HSEsol run on CaCuGe [P4/nmm] finished: cell volume V = 117.9 Å³, number of formula units Z = 2
r2SCAN run on La5Ru2 [C2/c] finished: volume of the conventional unit cell = 843.6 Å³, number of formula units Z = 4, volume per atom = 30.13 Å³